Computed values

| compound | symmetry | functional | result |
|---|---|---|---|
| In4GaAs2Sb3 | No. 160 | PET-OMat-S (machine-learned potential) | unit cell volume (hexagonal axes, 30 atoms) 980.2 Å³; volume per atom 32.67 Å³ |
| rhombohedral PrAlO3 | - | r²SCAN | unit cell volume (hexagonal axes, 30 atoms) 322.5 Å³; volume per atom 10.75 Å³ |
| As | C2/m | LDA | unit cell volume 38.41 Å³; number of atoms in the cell 2 |
| Ca12MgPd5 | No. 71 | r²SCAN | unit cell volume (Z = 2) 1065 Å³ |
| HfZrNiSi4 | No. 63 | PBE | unit cell volume 440.4 Å³; number of formula units Z 4; volume per atom 15.73 Å³ |
| RbC9 | No. 12 | r²SCAN | unit cell volume 1081 Å³; number of formula units Z 8 |
| K2Zn2O3 | No. 14 | r²SCAN | unit cell volume 207.5 Å³; number of formula units Z 2; volume per atom 14.82 Å³ |
| Co2SnSb | No. 187 | r²SCAN | unit cell volume (Z = 1) 68.92 Å³ |
| P2S2Se | No. 71 | MS-B86bl | unit cell volume 186.4 Å³; number of formula units Z 2; volume per atom 18.64 Å³ |
| In8PN3As4 | No. 160 | PBEsol | unit cell volume (hexagonal axes, 48 atoms) 1083 Å³ |
| NaMgAs | No. 129 | r²SCAN+rVV10 | unit cell volume (Z = 2) 135.5 Å³; volume per atom 22.59 Å³ |
| NdMgGa | No. 189 | r²SCAN | unit cell volume 217.8 Å³; number of atoms in the cell 9 |
| Ga3AlP2Bi2 | No. 160 | r²SCAN+SOC | unit cell volume (hexagonal axes) 622.1 Å³; number of formula units Z 3; volume per atom 25.92 Å³ |
| Ga4Bi3As | R3m | PBEsol | unit cell volume (hexagonal axes) 705.4 Å³; number of atoms in the cell 24 |
| Pb2Si3C5 | No. 156 | PET-OMat-S (machine-learned potential) | unit cell volume 135.8 Å³; number of atoms in the cell 10 |
| α-Sn | Fd-3m | vdW-DF3-opt2 | unit cell volume (8 atoms) 286.8 Å³; volume per atom 35.85 Å³ |